MgNaO₆TaTi (R3, rhombohedral)
functional: PBEsol
unit cell volume (hexagonal axes, 30 atoms): 328.2 Å³

MgS₂Zn (Pnma, orthorhombic)
functional: SevenNet-0 (machine-learned potential)
unit cell volume: 326.6 Å³
number of atoms in the cell: 16
volume per atom: 20.41 Å³

rhombohedral cesium lead fluoride
functional: PET-MAD-S 1.6 (machine-learned potential)
unit cell volume (hexagonal axes): 663.3 Å³
number of formula units Z: 6

Ir₄LiMgSn₄ (Pmm2, orthorhombic)
functional: PBEsol
unit cell volume: 182.7 Å³
number of atoms in the cell: 10

Cu2ZnSnS4 (Fmm2)
functional: PBEsol
unit cell volume: 621.9 Å³
number of atoms in the cell: 32

CaAl2Bi2 (P63/mmc)
functional: MACE-MPA-0 (machine-learned potential)
unit cell volume: 308.2 Å³
number of formula units Z: 2
volume per atom: 30.82 Å³

Au₅Cu₄Pd₂ (P-1, triclinic)
functional: r2SCAN
unit cell volume (11 atoms): 164.7 Å³
volume per atom: 14.97 Å³

CoLa₆Pd₂ (P-62m, hexagonal)
functional: r2SCAN
unit cell volume (Z = 1): 248.7 Å³

Co₂PtSi₆ (Immm, orthorhombic)
functional: PBEsol
unit cell volume: 243.7 Å³
number of formula units Z: 2

TlZnZr (P6₃/mmc, hexagonal)
functional: r2SCAN
unit cell volume: 119.3 Å³
number of atoms in the cell: 6

C₄LiTa₃ (Pm-3m, cubic)
functional: r2SCAN
unit cell volume (8 atoms): 86.16 Å³

CuPt₁₄Ta (P4/mmm, tetragonal)
functional: r2SCAN
unit cell volume (Z = 1): 242.9 Å³

BaPdSn₂ (Cmcm, orthorhombic)
functional: OFR2
unit cell volume (16 atoms): 436.0 Å³

Mg4Sc6HfZr (I4/mmm)
functional: PET-MAD-S 1.6 (machine-learned potential)
unit cell volume: 569.3 Å³
number of formula units Z: 2

CuRb₃S₂ (R-3c, rhombohedral)
functional: r²SCAN+rVV10
unit cell volume (hexagonal axes, Z = 6): 1207 Å³

Al₂B₂Ru₃ (Cmmm, orthorhombic)
functional: r2SCAN
unit cell volume (14 atoms): 155.7 Å³

Pt9CdIn2 (P-3m1)
functional: HSE06
unit cell volume: 192.4 Å³
number of formula units Z: 1

AgBr₄Sb (P3m1, trigonal)
functional: PBE+D3(BJ)
unit cell volume (Z = 1): 186.8 Å³

AsBaCaPSn (Cmc2₁, orthorhombic)
functional: MACE-MPA-0 (machine-learned potential)
unit cell volume (20 atoms): 596.0 Å³

BaCa₃O₈Si₂ (P-3, trigonal)
functional: r2SCAN
unit cell volume: 190.3 Å³
number of formula units Z: 1

Ba₂Bi₃ (C2/m, monoclinic)
functional: optPBE-vdW
unit cell volume: 398.5 Å³
number of formula units Z: 2

RuCo2IrRh2Al6 (Fmm2)
functional: PBEsol
unit cell volume (96 atoms): 1207 Å³

W4Rh (I4/m)
functional: PBEsol
unit cell volume (Z = 2): 153.9 Å³

Al₄As₃P (I-42m, tetragonal)
functional: r2SCAN
unit cell volume: 355.8 Å³
number of formula units Z: 2
volume per atom: 22.24 Å³